First-principles data

According to Boltzmann equation in r²SCAN+rVV10, Cd₃BeTe₄ (P-43m) has a max-to-min anisotropy ratio of the phonon thermal conductivity at 300 K from r²SCAN BTE calculations of 1.00, a lowest directional κL at 300 K (r2SCAN, phonon BTE) of 4.49 W/(m K), a mode-averaged phonon linewidth normalized by frequency at 300 K in r2SCAN with van der Waals corrections of 1.2 % and a BTE-calculated mean phonon thermal conductivity κph at 300 K using the r²SCAN functional of 4.49 W/(m K).
At the Boltzmann equation in r²SCAN level, Ca₂Mn₃O₈ (C2/m) (remark: without scattering by spins) shows a max-to-min anisotropy ratio of the phonon thermal conductivity at 300 K from r²SCAN BTE calculations of 1.63, a lowest directional κL at 300 K (r2SCAN, phonon BTE) of 11.93 W/(m K) and an average κL (r2SCAN, 300 K) of 16.05 W/(m K).
At the Boltzmann equation in r²SCAN level, Cu₆MnTaTe₈ (F-43m) (remark: without scattering by electrons or spins) shows a max-to-min anisotropy ratio of the phonon thermal conductivity at 300 K from r²SCAN BTE calculations of 1.00.